Simulation summary

BaCa2O3 in #71; HSE06; calculated band gap: 4.1 eV
WMoCo2P4 in P-6m2; r²SCAN; states at the Fermi level per eV per atom of its element (W 5d): 0.45; states at the Fermi level per eV per atom of its element (Mo 4d): 0.52; states at the Fermi level per eV per atom of its element (Co 3d): 0.80; states at the Fermi level per eV per atom of its element (P 3p): 0.22
SrCuP in P63/mmc, (10-11) surface, ending in half a plane of Sr over Cu; r²SCAN; outer atoms move out from slab middle (Sr): -0.27 Å
Ge8Bi2AsP3 in Pm; HSE06 (remark: doubtful: it includes the strain energy of another functional's geometry); energy of formation: 0.2 eV per atom
Ti8C2N3 in #12, 12 GPa; CHGNet 0.3.0 (machine-learned potential); volume: 11 Å³ per atom
Sr2GeSbTe5 in Cmc21; r²SCAN+rVV10; quadrupole coupling size (Sb): 95.2 MHz; highest NQR line (Sb): 28.0 MHz
TiMoGe4 in #65; r²SCAN; mean Bader basin volume (Ti): 10.2 Å³; mean Bader basin volume (Mo): 15.8 Å³; mean Bader basin volume (Ge): 16.6 Å³
CaCuO2 in #62; r²SCAN; Curie Weiss temperature: -301 K
C12H10BrCuN6 in #2; r²SCAN+rVV10; shear modulus: 7.5 GPa; Young's modulus: 19.7 GPa; Poisson ratio: 0.32; density: 2.06 g/cm³; hydrostatic bulk modulus: 13.0 GPa; universal anisotropy index: 7.9
Bi2OSe2 in #36; r²SCAN+rVV10 and r²SCAN; mean longitudinal polar phonon: 26 meV
glassy Al2O3–SiO2–B2O3 (48.4 mol% Al2O3, 36.1 mol% SiO2, 15.6 mol% B2O3); r²SCAN+rVV10 (remark: a learned potential made the glass); density: 2.797 g/cm³; Young's modulus: 118.859 GPa; mean coordination of the cations: 4.242; mean bond length: 1.717 Å; formation energy: -3.002 eV/atom
Sr3Ga2 in I4/mmm; r²SCAN+rVV10; calculated band gap: 0.0 eV
LaScSi in #129; r²SCAN; magnetisation: 0.25 T; spin polarisation at Fermi level: -17 %
LaPdCuGe2 in #119; r²SCAN; permittivity at 633 nm (ε1): 0.14; permittivity at 633 nm (ε2): 12
wurtzite zinc sulfide in #186, point defect Zn_S; HSE06; transition level above valence band (+2/+1): 1.98 eV; transition level below conduction band (+2/+1): 1.45 eV; transition level above valence band (+1/0): 2.09 eV; transition level below conduction band (+1/0): 1.34 eV; transition level above valence band (0/-1): 2.83 eV; transition level below conduction band (0/-1): 0.61 eV
antifluorite lithium sulfide, evaluated at temperature T = 300 K; r²SCAN; frequency below which heat is carried in 100 nm grains (50%): 160 cm-1; frequency below which heat is carried in 100 nm grains (90%): 324 cm-1
Ca4N2HI in #166; r²SCAN+SOC; hole mass (harmonic mean over directions): 0.516 m_e
B1 lanthanum bismuthide(111) surface, terminated by a half-occupied layer of Bi over La; r²SCAN+rVV10; tensile surface stress averaged over directions: -0.2 N/m
Ru2Sb2O7 in #227; r²SCAN; bulk over shear modulus: 1.54; longitudinal sound speed: 6.82 km/s; transverse sound speed: 4.03 km/s; mean sound speed: 4.46 km/s; Debye temperature: 587 K; minimum lattice thermal conductivity: 1.6 W/(m K)
Mg5LaY2 in #139; PET-OMAD-S (machine-learned potential); lowest optical phonon at the zone centre (negative if imaginary): 76.81 cm⁻¹
V2NiRh3 in Cmmm; r²SCAN; magnetisation: 0.19 T; spin polarisation at Fermi level: 49 %
Sr2LuFeO6 in #225; HSE06; sizes of the largest moments within atomic spheres (Fe): 2.70 μB
glassy SnO2–ZrO2–MgO–Ga2O3 (39.6 mol% SnO2, 28.6 mol% ZrO2, 22 mol% MgO, 9.9 mol% Ga2O3); r²SCAN+rVV10 (remark: a learned potential made the glass); density: 5.444 g/cm³; Young's modulus: 121.921 GPa; mean coordination of the cations: 5.555; mean bond length: 2.051 Å; formation energy: -2.500 eV/atom
KNa2BiBr6 in R3, -0.8% biaxial strain in the (0001) plane; r²SCAN; volume: 34 Å³ per atom
La2O2Te (lanthanum oxytelluride) in #139, point defect O_Te; r²SCAN with HSE06 band edges; unpaired electrons (charge +2): 0.00; unpaired electrons (charge 0): 0.00; unpaired electrons (charge -1): 1
Ba2YWO6 in #12; r²SCAN+U shifted to the HSE06 gap; refractive index at long wavelengths: 2.17; electronic permittivity: 4.72; refractive index at 589 nm: 2.30; birefringence at long wavelengths: 0.009; birefringence at 589 nm: 0.083; onset of direct absorption at 1 per μm: 2.61 eV
VWMo14 in #65; r²SCAN; unscreened plasma energy of free electrons: 7.92 eV; least unscreened plasma energy over polarisations: 7.78 eV; lowest plasmon: 11.12 eV; sunlight absorbed by an opaque piece: 34 %; daylight through a 10 nm film: 14 %; width of hyperbolic range: 0.00 eV
NaGaSe2 in I-42d; r²SCAN; mean electronic relative permittivity: 4.976; long-wavelength refractive index (mean over directions): 2.231; birefringence (extraordinary less ordinary index): 0.012
LaYGe2O7 in #74, neutral point defect v_O, oxygen-rich environment; r²SCAN; defect formation energy: 5.2 eV
Ce(AsO4)F in #62, n-type carriers; r²SCAN + SOC (remark: The undoped crystal's own electrons and holes change the coefficient by 10 μV/K or more up to 10¹⁸ per cm³ at 900 K, and the second set's often at heavier doping and lower temperature too. Those values hang on the gap, and on giving electrons and holes the same relaxation time. r2SCAN usually makes a gap too narrow; The electrons are so heavy that they may hop rather than move in bands, which the calculation assumes); Seebeck coefficient at 900 K (doping 1e+18 per cm³): -690 μV/K; Seebeck coefficient at 900 K (doping 1e+19 per cm³): -749 μV/K; Seebeck coefficient at 900 K (doping 1e+20 per cm³): -554 μV/K; Seebeck coefficient at 900 K (doping 1e+21 per cm³): -354 μV/K
PdS2(001) deposited on Ca3Ti2O7(100); r²SCAN+rVV10; work of separation: 0.537 J/m²; shortest distance across: 2.98 Å; interface dipole: 0.466 eV
Hf4PdGa in #97; AM05; energy of formation: -0.4 eV per atom